Computed values

Calculations on Al5IrTi4 in P4/mmm with HISS yield a bulk modulus of 140 GPa.

Calculations on O2PbPt in Imma with r²SCAN yield a bulk modulus of 104 GPa.